Calculated properties

Q: What does LDA give for HfMoSi (P3m1)?
A: The density of states within about 0.2 eV of the Fermi energy is 0.505 states/eV per atom and the ⟨vF⟩ is 4.614 10⁵ m/s.

Task: estimate the r2SCAN result for CsV2SbO8 (P21/c, monoclinic).
Answer: minimum energy separation to the next conduction band for states near the CBM 0.00 eV, smallest separation ΔE_min to the next band for near-edge hole states 0.00 eV, splitting between the spin-up and spin-down conduction band minima 0.00 eV and splitting between the spin-up and spin-down valence band maxima 0.00 eV

Task: estimate the vdW-DF-C09 result for Ti2Cd (I4/mmm, tetragonal) (+0.8% (001) biaxial strain).
Answer: density of states within about 0.2 eV of the Fermi energy 0.666 states/eV per atom, ⟨vF⟩ 2.750 10⁵ m/s, energy relative to the unstrained structure 1.131 meV atom⁻¹ and ⟨σ∥⟩ (tension positive) 1.176 GPa

Task: estimate the VASP (PBEsol with hybrid band edges) result for 4H-SiC, doped with 10^20.5 cm⁻³ Al and 10^19.8 cm⁻³ Ge, grown at 2200 °C with anion share 1.
Answer: log10 hole carrier concentration (cm-3) 18.25, acceptor ionisation energy 0.354 eV and supersaturation (μ − μ_sat) 0.116 eV

Q: What does PET-MAD-S 1.6 (machine-learned potential) give for InBPSb (R3m, rhombohedral)?
A: The average volume per atom is 22 A^3/atom.

Q: What does r2SCAN give for the (11-20) surface plane of CsCd4P3 (R-3m, rhombohedral) (10.9 Å thick)?
A: The E_surf is 0.5 J/m2.

Task: estimate the r2SCAN result for LuNi2B2C (I4/mmm, tetragonal).
Answer: crystal density 8.68 g/cc, E_hull (compound itself excluded from the hull) -19 meV atom⁻¹, cohesive energy Ec 6.16 eV per atom and Fermi-level density of states 0.55 per eV per atom

Task: estimate the r2SCAN+rVV10 result for BaTh2Se4S2 (Immm, orthorhombic).
Answer: net magnetic moment μ 0.0 μB per atom

Task: estimate the LAK result for HfTi (P4/mmm).
Answer: computed band gap 0.0 eV

Q: What does r2SCAN give for GaAl2N3 (I-4m2)?
A: The average volume per atom is 11 A^3/atom.

Q: What does MEAM (force field) give for Ti3Co (Pm-3m, cubic)?
A: The average volume per atom is 15 A^3/atom.

Q: What does r2SCAN give for ScZrTaB6 (R3m, rhombohedral)?
A: The average volume per atom is 10 A^3/atom.

Task: estimate the mBJ result for Ba3Th3Sb2As4 (P-3m1, trigonal).
Answer: computed offset of the smallest direct gap above Eg from the modified Becke–Johnson (mBJ) potential 0.28 eV

Task: estimate the r2SCAN result for ScZr3S6 (C2/m).
Answer: ΔHf -1.9 eV per atom

Task: estimate the r2SCAN+rVV10 result for NaSr2Cu3As3 (P-62m, hexagonal).
Answer: ΔHf -0.7 eV per atom

Q: What does PBE give for IrSbTe (P213, cubic)?
A: The crystal density is 10.76 g/cc, the E_hull (compound itself excluded from the hull) is -73 meV atom⁻¹ and the cohesive energy Ec is 4.54 eV per atom.
Experimentally, IrSbTe (P213) has a density of 11.2 g/cm³ (pyrite type, 298 K, ordered, X-ray density).

Q: What does HSE06 give for Li5NBr2 (Immm, orthorhombic)?
A: The computed band gap is 3.4 eV.

Task: estimate the r2SCAN+rVV10 result for LaVS3 (Pnma, orthorhombic).
Answer: crystal density 4.83 g/cc, E_hull (compound itself excluded from the hull) -10 meV atom⁻¹ and cohesive energy Ec 5.59 eV per atom

Task: estimate the HSE06 result for CsSmSe2 (R-3m, rhombohedral) (remark: 4f levels left out).
Answer: computed smallest direct gap 3.17 eV

Task: estimate the PBE result for Sc4NiAs (I422, tetragonal).
Answer: average volume per atom 20 A^3/atom

Task: estimate the SevenNet-0 (machine-learned potential) result for Mo3ZrN4 (P-6m2, hexagonal).
Answer: lowest q = 0 optical phonon frequency ν_opt (minus sign if imaginary) 45.52 1/cm

Q: What does r2SCAN give for GdPdSn (Pnma)?
A: The crystal density is 9.42 g/cc, the E_hull (compound itself excluded from the hull) is -93 meV atom⁻¹, the cohesive energy Ec is 4.73 eV per atom and the Fermi-level density of states is 0.50 per eV per atom.

Q: What does r2SCAN+rVV10 give for anorpiment (As2S3) (P-1, triclinic)?
A: The crystal density is 3.31 g/cc, the E_hull (compound itself excluded from the hull) is 6 meV atom⁻¹ and the cohesive energy Ec is 3.24 eV per atom.
Measurements on As2S3 (phase not stated) find a density of 3.45 g/cm³ and a cohesive energy of 3.32 eV per atom (heats of formation).

Task: estimate the PBE result for Ti3InN4 (Pm-3m, cubic) (remark: doubtful: it includes the strain energy of another functional's geometry).
Answer: ΔHf -1.0 eV per atom